crystal, symmetry, case, method, result
Cs3U2Ge2O11, #14, -, r²SCAN+U, magnetic moment 0.06 μB per atom
3R-GaSe, -, +1% uniaxial deformation along [1-100], r²SCAN+D3(BJ), lowest optical phonon at the zone centre (negative if imaginary) 59.19 cm⁻¹
hexagonal WSi2, #180, -1% uniaxial deformation along [1-100], PBEsol, lowest optical phonon at the zone centre (negative if imaginary) 155.0 cm⁻¹
rhombohedral Bi2Te2Se(0001)/α-SrTa2O6(101) stack, -, -, r²SCAN+rVV10 with HSE06 band edges, valence offset (film less substrate) 1.52 eV